| Crystal | Symmetry | Functional | Result | observed |
|---|---|---|---|---|
| CuFeO3 | R-3 | r2SCAN | G 81 GPa; E-modulus 216 GPa | - |
| K₄BeP₂ | R3̄m | r2SCAN+rVV10 | G 8.9 GPa; E-modulus 23.3 GPa; lateral contraction ratio ν 0.31; density ρ 1.71 g/cm3; bulk modulus 20.0 GPa; A^U 2.1 | - |
| Ca6YTe8 | Fm-3m | r2SCAN+rVV10 | G 17.0 GPa; E-modulus 44.1 GPa; lateral contraction ratio ν 0.30; density ρ 4.47 g/cm3; bulk modulus 36.0 GPa; A^U 2.0 | - |
| Y₃Ag₂ | I4/mmm | r2SCAN | G 32.1 GPa; E-modulus 82.0 GPa; lateral contraction ratio ν 0.28; density ρ 6.21 g/cm3; bulk modulus 61.7 GPa; A^U 0.06 | - |
| CoMnAlO₄ | P4₁22 | r2SCAN+U | G 78.7 GPa; E-modulus 208 GPa; lateral contraction ratio ν 0.33; density ρ 4.94 g/cm3; bulk modulus 199 GPa; A^U 0.57 | - |
| ErZr₃Ir₂ | Pmc2₁ | r2SCAN | G 35 GPa; E-modulus 95 GPa | - |
| LaMg8Ag4 | I4/mmm | r2SCAN | G 22.4 GPa; E-modulus 59.3 GPa; lateral contraction ratio ν 0.32; density ρ 4.61 g/cm3; bulk modulus 55.7 GPa; A^U 1.2 | - |
| Mg14AgAl | P4/mmm | r2SCAN | G 16 GPa; E-modulus 42 GPa | - |
| Zr₃Al₂ | P4₂/mnm | r2SCAN | G 68.7 GPa; E-modulus 171 GPa; lateral contraction ratio ν 0.24; density ρ 5.32 g/cm3; bulk modulus 111 GPa; A^U 0.28 | density 5.34 g/cm³ (X-ray density) |
| NaV₂O₄ | Pmmn | r2SCAN+U | G 43 GPa; E-modulus 109 GPa | - |
| In₃O₃N | R3̄m | r2SCAN | G 60.1 GPa; E-modulus 160 GPa; lateral contraction ratio ν 0.33; density ρ 7.03 g/cm3; bulk modulus 161 GPa; A^U 0.59 | - |
| Hf2SnO5 | P-1 | r2SCAN | G 55 GPa; E-modulus 137 GPa | - |